According to RPBE, tetragonal tin monophosphide has a unit cell volume (Z = 2) of 94.34 Å³ and a volume per atom of 23.58 Å³.

According to PET-OMat-S (machine-learned potential), tetragonal CuIrAg (P4/nmm) has a unit cell volume (6 atoms) of 87.78 Å³ and a volume per atom of 14.63 Å³.

According to r²SCAN, tetragonal Pt₄AsS₃ (P-42m) has a unit cell volume of 154.3 Å³, a number of atoms in the cell of 8 and a volume per atom of 19.29 Å³.

At the GGA-PBE level, MnP-type palladium monogermanide shows a unit cell volume (8 atoms) of 134.7 Å³.

According to r2SCAN+rVV10, monoclinic TlNaCsCl₆ (Cm) has a unit cell volume of 525.2 Å³, a number of formula units Z of 2 and a volume per atom of 29.18 Å³.

At the GGA-PBEsol level, trigonal In₂NSb (P3m1) shows a unit cell volume (4 atoms) of 93.51 Å³.

According to SevenNet-0 (machine-learned potential), Sc3CoPd2 (P4/mmm) has a unit cell volume of 103.3 Å³ and a number of formula units Z of 1.

At the rSCAN level, cubic cesium thallium trichloride (CsTlCl₃) (Fm-3m) shows a unit cell volume of 1386 Å³ and a number of formula units Z of 8.

According to optB88-vdW, monoclinic NbTaN (P2₁/m) has a unit cell volume of 82.37 Å³ and a number of atoms in the cell of 6.

According to PET-OMat-S (machine-learned potential), orthorhombic PdRhLa₂B₂N₂ (C222) has a unit cell volume of 689.5 Å³ and a number of formula units Z of 6.

At the GGA-PBEsol level, cubic PbTiO3 (Pm-3m) shows a unit cell volume (Z = 1) of 60.20 Å³.

According to r2SCAN+U, orthorhombic TiHf₂O₆ (Pbcn) has a unit cell volume of 412.6 Å³ and a number of atoms in the cell of 36.

According to GGA-PBEsol, Ni3In (Pm-3m) has a unit cell volume of 49.92 Å³ and a number of formula units Z of 1.

At the r²SCAN level, MoCoPt2 (P21/m) shows a unit cell volume (8 atoms) of 114.3 Å³.

According to MS0, rhombohedral discandium carbide (Sc₂C) (R-3m) has a unit cell volume (hexagonal axes) of 161.0 Å³ and a number of atoms in the cell of 9.

According to GGA-PBEsol, orthorhombic AlAu (Pnma) has a unit cell volume (8 atoms) of 137.2 Å³.

At the GGA-PBE level, orthorhombic Pd₂CoFe (Cmmm) shows a unit cell volume of 108.8 Å³ and a number of atoms in the cell of 8.

At the r²SCAN level, RbBaTa2Nb3O9 (P4mm) shows a unit cell volume (16 atoms) of 211.4 Å³.

At the LDA level, CaLaAg2 (Fm-3m) shows a unit cell volume of 387.9 Å³ and a number of formula units Z of 4.

According to GGA-PBEsol, cubic GaCdRhIr (F-43m) has a unit cell volume (Z = 4) of 237.8 Å³.

According to r2SCAN+D3(BJ), monoclinic CdSbO₂F (P2₁/m) has a unit cell volume of 153.4 Å³, a number of formula units Z of 2 and a volume per atom of 15.34 Å³.

According to PET-OMat-S (machine-learned potential), rhombohedral ZrBaP₂ (R-3m) has a unit cell volume (hexagonal axes, 12 atoms) of 301.3 Å³.

At the r2SCAN+rVV10 level, C3H5N13O2 (C2/c) shows a unit cell volume (Z = 4) of 886.0 Å³ and a volume per atom of 9.630 Å³.

At the r2SCAN+rVV10 level, triclinic C₇H₁₅B₁₀CoS₂ (P-1) shows a unit cell volume (Z = 2) of 703.5 Å³.

At the MS0 level, trigonal Cd₂BeSe₃ (P3m1) shows a unit cell volume of 297.7 Å³, a number of formula units Z of 2 and a volume per atom of 24.81 Å³.

According to r²SCAN, rhombohedral VMgTlO₄ (R3) has a unit cell volume (hexagonal axes) of 384.3 Å³, a number of atoms in the cell of 21 and a volume per atom of 18.30 Å³.

At the RPBE+D3 level, zinc-blende ZnSe (F-43m) shows a unit cell volume of 183.6 Å³ and a number of atoms in the cell of 8.

At the r²SCAN level, orthorhombic W₂₃CuN₄₈ (C222) shows a unit cell volume (144 atoms) of 2995 Å³ and a volume per atom of 20.80 Å³.

According to GGA-PBEsol, trigonal cobalt aluminide (CoAl) (P-3m1) has a unit cell volume (4 atoms) of 49.75 Å³.

At the GGA-PBEsol level, Zr4AlC2As (P-6m2) shows a unit cell volume of 132.1 Å³ and a number of formula units Z of 1.

According to GGA-PBEsol, tetragonal PdMn (P4/mmm) has a unit cell volume of 27.95 Å³ and a number of atoms in the cell of 2.

According to r2SCAN+U+rVV10, triclinic W₂NiO₇ (P1) has a unit cell volume (20 atoms) of 223.2 Å³ and a volume per atom of 11.16 Å³.